DFT results

Mg3NiO4 (space group R-3m), start: r²SCAN by DFT (r2SCAN) → band gap of the r2SCAN starting point for G0W0 2.98 eV
rutile SnO2 (space group No. 136) by derived from HSE06, and from the study of doping limits (r2SCAN, against HSE06's band edges) → separation of the n-type and p-type Fermi-level pinning energies 4.78 eV
Ba6MgIn2 (space group No. 12) by r2SCAN meta-GGA → total magnetic moment per atom 0.21 Bohr magnetons per atom
Ag2Zn (space group I4/mmm), +1.2% biaxial strain in the (100) plane by HSE12s → wavenumber of the lowest-lying optical phonon at the Brillouin zone centre (negative if imaginary) 83.22 cm^-1
YMoO3 (space group No. 62), temperature: 300 by Boltzmann equation in the hybrid HSE06 → phonon ⟨Γ/ω⟩ at 300 K (HSE06, BTE) 4.35 %, HSE06 BTE fraction of phonon thermal conductivity arising from intermode tunneling at 300 K 22.51 %
Sc4InSiC2 (space group P-6m2) by r2SCAN meta-GGA → reflectivity for light of wavelength 450 nm 40 %, reflectivity for light of wavelength 550 nm 52 %, reflectivity for light of wavelength 633 nm 57 %, reflectivity for light of wavelength 650 nm 57 %
NaCa3CeV3O13 (101) surface (space group No. 1) by r2SCAN+U → E_ads(H) on an anion -1.66 eV
BaAsO3 (space group No. 225) by SevenNet-l3i5 (machine-learned potential) (remark: without LO-TO splitting) → highest Γ-point phonon frequency 655 cm^-1
wurtzstannite Cu2ZnSiSe4, point defect Vac_Zn, at the chemical potential limit most favorable to the defect by r2SCAN with HSE06 band edges (remark: further charges may be stable) → energy of defect formation with the Fermi level at the gap centre 0.38 eV
FeNi5Zn2 (space group No. 139) by r2SCAN meta-GGA → shear modulus 85.6 GPa, Young modulus 223 GPa, Poisson's ratio (μ) 0.30, theoretical density 8.86 g/cm³, B 185 GPa, A_U 1.5
baddeleyite (ZrO2), nearest-neighbor Vac_O–Y_Zr pair by r2SCAN meta-GGA → (+1/0) thermodynamic transition level above the valence band edge 3.08 eV, (0/-1) thermodynamic transition level above the valence band edge 3.75 eV
SrCaSiO4 (space group No. 11) by r2SCAN meta-GGA → bulk modulus divided by modulus of rigidity 2.29, longitudinal sound velocity 5.64 km s⁻¹, transverse sound velocity 2.97 km s⁻¹, average acoustic velocity 3.32 km s⁻¹, Debye temperature θ_D 410 K, lower limit of lattice thermal conductivity 1.1 W m-1 K-1
CaCrF4 (space group No. 140) by r2SCAN+U → mean atoms-in-molecules (AIM) charge on Ca 1.70 e, mean atoms-in-molecules (AIM) charge on Cr 1.58 e, mean atoms-in-molecules (AIM) charge on F -0.82 e
RbCuFe2Br8 (space group No. 12) by r2SCAN+U+rVV10 → convex hull distance ΔE_hull 76 meV/atom, theoretical density 4.00 g/cm³
TaMoAsBi (space group No. 44) by optPBE-vdW → cell volume per atom 22.1 Å3/atom
RbFe3(CO3)4 (space group No. 5) by r2SCAN+U → convex hull distance ΔE_hull 54 meV/atom, theoretical density 3.69 g/cm³